| Crystal | Space group | Functional | Result |
|---|---|---|---|
| B2 Be1 F8 | I-42d, #122 | DFT (r2SCAN) | cell volume V (44 atoms) 658.7 Å³ |
| Au1 Ni1 Sb4 | P4/mmm, #123 | PET-OMat-S (machine-learned potential) | cell volume V (6 atoms) 147.5 Å³; volume per atom 24.59 Å³ |
| ZrTa2C3 | P21/m | SevenNet-0 (machine-learned potential) | cell volume V 141.6 Å³; number of atoms in the cell 12 |
| Cs3 Er1 O8 V2 | P-3m1, #164 | DFT (r2SCAN) | cell volume V (14 atoms) 267.0 Å³ |